Calculated properties

When ordered GeSe0.25Te0.75 (Pm) (4 GPa) is calculated with HSE06 hybrid DFT, the computed E_gap is 0.39 eV.

When CsO (Cmce) is calculated with r2SCAN meta-GGA, the ΔHf is -1.14 eV per atom. As measured, Cs2O2 (Immm) has a formation enthalpy of -120.5 kcal/mol.

We ran r2SCAN meta-GGA on Bi2ZnTi5 (I4/mcm) and found that its slope of ln(magnetic moment) vs. ln(volume) is 6.24 and its bulk modulus is 101 GPa.

When Zr3TaMn8 (Cm) is calculated with r2SCAN meta-GGA, the C44 is 86.5 GPa, the C55 is 74.5 GPa, the C66 is 83.0 GPa, the C15 is 7.2 GPa, the C25 is -3.8 GPa and the C35 is 8.3 GPa.

We ran PET-MAD-S 1.6 (machine-learned potential) on SnAgPd2 (Fm-3m) and found that its ΔHf is -0.38 eV per atom.

We ran PET-OMat-S (machine-learned potential) on a Ti-on-Al substitution (site 2 of 2) in ordered In0.75Al0.25As (Cm) (sublattice concentration 1/6) and found that its energy of substitution is 0.49 eV.

We ran PET-OMat-S (machine-learned potential) on RhIrW2 (I4/mmm) and found that its elastic stiffness coefficient c44 is 200.6 GPa, its Poisson's ratio νH in the Hill approximation is 0.277, its longitudinal wave velocity of the polycrystalline aggregate is 5.360 km s⁻¹, its transverse sound velocity vt of the polycrystalline aggregate is 2.977 km s⁻¹ and its elastic Debye temperature θD is 399.8 K.

When chalcopyrite MgSiAs2 (I-42d) is calculated with AMSET without the carriers' screening of phonons (r²SCAN's bands fitted to HSE06's, with spin-orbit coupling), the AMSET-calculated electron mobility μe at 600 K is 114 cm² V⁻¹ s⁻¹, the peak n-type thermoelectric power factor S²σ at 600 K from AMSET is 21.0 μW/(cm K²), the Seebeck coefficient calculated with AMSET at 600 K and an electron concentration of 10¹⁹ cm⁻³ is -265 μV/K, the zT_max (n-type, 600 K, assumed κ_lat) is 0.48, the second-best-axis μn at 600 K computed with AMSET is 117 cm² V⁻¹ s⁻¹ and the intrinsic electron–polar-phonon scattering rate at 600 K is 40.0 per ps.

When V2O3F (Cmcm) is calculated with r²SCAN+U, the energy above the ground-state hull is 0.0 meV/atom and the ρ_calc is 4.32 g/cc. Experiment gives V2O3F (rutile, P42/mnm) a density of 4.57 g/cm³ (X-ray density, X-ray cell).

When ScMn12 (I-4m2) is calculated with r2SCAN meta-GGA, the Bader volume averaged over Sc sites is 12.4 Å³ and the Bader volume averaged over Mn sites is 15.6 Å³.

We ran r2SCAN meta-GGA on Fe4HfMg (F-43m) and found that its Mg-projected spin moment magnitude from a calculation with spin-orbit coupling is 0.16 μ_B, its Hf-projected spin moment magnitude from a calculation with spin-orbit coupling is 0.62 μ_B, its Fe-projected spin moment magnitude from a calculation with spin-orbit coupling is 2.52 μ_B and its net spin moment μS from a spin-orbit calculation is 8.31 μB per formula unit.

We ran HSE06 hybrid DFT on AuPdRhZr (Pmmm) and found that its near-Fermi-level density of states (DOS, window half-width ≈ 0.2 eV) is 0.127 states/eV per atom, its polycrystalline shear modulus in the Voigt-Reuss-Hill approximation is 91.08 GPa, its VRH Young's modulus is 236.8 GPa, its Poisson's ratio νH in the Hill approximation is 0.300, its longitudinal wave velocity of the polycrystalline aggregate is 4.993 km s⁻¹ and its transverse sound velocity vt of the polycrystalline aggregate is 2.669 km s⁻¹.